- Ga1.5Y0.5Se3 [Cc], random alloy: r²SCAN (remark: The cell didn't keep the structure that is given, since its atoms moved up to 1.9 Å from their sites, so its values are those of a distorted form) mixing energy 3.3 meV per atom, interaction parameter Ω 0.044 eV per shared site, density 4.70 g cm⁻³, excess volume relative to Vegard's law -3.4 %
- V0.5Mo0.5P4 [No. 15], random-alloy phase: r²SCAN mixing energy 0.2 meV per atom, interaction parameter Ω 0.003 eV per shared site, net spin magnetization 0.00 Bohr magnetons per atom, density 4.01 g cm⁻³, excess volume relative to Vegard's law -0.6 %
- Cu0.254Rh0.746 [Fm-3m], random alloy: r²SCAN mixing energy 50.4 meV per atom, interaction parameter Ω 0.266 eV per shared site, density 11.62 g cm⁻³, excess volume relative to Vegard's law 1.2 %
- Ba2YRu0.75Ir0.25O6 [Fm-3m], random alloy: r²SCAN mixing energy 0.7 meV per atom, interaction parameter Ω 0.037 eV per shared site, density 6.65 g cm⁻³, excess volume relative to Vegard's law -0.1 %
- Au0.492Ag0.508 [No. 225], random-alloy phase: r²SCAN mixing energy -58.8 meV per atom, interaction parameter Ω -0.235 eV per shared site, density 14.48 g cm⁻³, excess volume relative to Vegard's law -0.1 %
- BaMo0.25W0.75O4 [No. 88], random-alloy phase: r²SCAN mixing energy 0.1 meV per atom, interaction parameter Ω 0.002 eV per shared site, density 5.98 g cm⁻³, excess volume relative to Vegard's law 0.0 %
- La0.25Bi0.75VO4 [No. 141], random-alloy phase: r²SCAN mixing energy 2.0 meV per atom, interaction parameter Ω 0.064 eV per shared site, density 5.83 g cm⁻³, excess volume relative to Vegard's law 0.1 %
- GdHoTi2O7 [No. 227], random-alloy phase: r²SCAN (remark: The cell didn't keep the structure that is given, since the atoms of one kind of site moved 0.10 Å together, so its values are those of a distorted form) mixing energy 0.5 meV per atom, interaction parameter Ω 0.011 eV per shared site, net spin magnetization excluding the 4f moments of holmium 0.00 Bohr magnetons per atom, density 6.79 g cm⁻³, excess volume relative to Vegard's law 0.2 %